At the DFT (r2SCAN) level, Ga4PtSc (Cmcm, orthorhombic) shows a nearest-neighbour Pt–Ga distance of 2.48 angstrom, a nearest-neighbour spacing d(Ga–Ga) of 2.62 angstrom and a nearest-neighbour Sc–Ga distance of 2.72 angstrom.
At the DFT (PBEsol) level, the SnInY (11-20) surface (P3m1, trigonal) (slab thickness = 11.4 Å) shows a N(E) within ~0.2 eV of EF of 0.629 states/eV per atom.
At the DFT (PBEsol) level, CdTlNaS2 (C2/m, monoclinic) (remark: doubtful) shows an εs of 16.
At the DFT (r2SCAN) level, BiSnSbO6 (P-31c) shows a vibrational free energy at 50 K of 65 meV/atom, a vibrational free energy at 100 K of 63 meV/atom, a vibrational free energy at 200 K of 52 meV/atom, a vibrational free energy at 298 K of 35 meV/atom, a vibrational free energy at 600 K of -56 meV/atom and a vibrational free energy at 1000 K of -231 meV/atom.
According to DFT (r2SCAN), Pt6NiFe5 (Cmmm, orthorhombic) has a total magnetic moment per atom of 1.6 μB per atom.
According to DFT (r2SCAN), RhSc4Ge8 (Pmm2, orthorhombic) has a Fermi-level DOS projected onto Sc 3d orbitals (per eV per Sc atom) of 0.49, a Fermi-level DOS projected onto Rh 4d orbitals (per eV per Rh atom) of 0.48, a Fermi-level DOS projected onto Ge 4s orbitals (per eV per Ge atom) of 0.028 and a Fermi-level DOS projected onto Ge 4p orbitals (per eV per Ge atom) of 0.24.
At the DFT (r2SCAN) level, Sn7TiO16 (Immm, orthorhombic) shows a single-axis rms displacement u_rms (Ti, 298 K) of 0.065 angstrom, a single-axis rms displacement u_rms (Sn, 298 K) of 0.055 angstrom and a single-axis rms displacement u_rms (O, 298 K) of 0.073 angstrom.
At the hybrid DFT (HSE06) level, LaAg2Cl5 (C2/c) shows a calculated band gap Eg of 4.2 eV.